Simulation summary

When orthorhombic NaIrIn3 (space group Cmmm) is calculated with r²SCAN, the unit cell volume is 449.2 Å³ and the number of formula units Z is 4.
When hexagonal Sc4C2SbAs (space group P-6m2) is calculated with GGA-PBEsol, the unit cell volume (8 atoms) is 133.3 Å³.
We ran r²SCAN+D3(BJ) on trigonal Ge2SiC3 (space group P3m1) and found that its unit cell volume (6 atoms) is 69.86 Å³.
We ran LDA on monoclinic Ru2RhCo (space group P2/m) and found that its unit cell volume is 49.79 Å³, its number of formula units Z is 1 and its volume per atom is 12.45 Å³.
We ran r²SCAN on alpha-lithium iodate and found that its unit cell volume (10 atoms) is 133.6 Å³ and its volume per atom is 13.36 Å³.
We ran r²SCAN+D3(BJ) on BaTa2As2O11 (space group R-3m) and found that its unit cell volume (hexagonal axes) is 738.5 Å³ and its number of formula units Z is 3.
When AlMg2SbO6 (space group R3) is calculated with HSE, the unit cell volume (hexagonal axes, 30 atoms) is 299.3 Å³ and the volume per atom is 9.977 Å³.
We ran r²SCAN on tetragonal Ba4SbTe2I (space group I4/mmm) and found that its unit cell volume is 715.8 Å³ and its number of atoms in the cell is 16.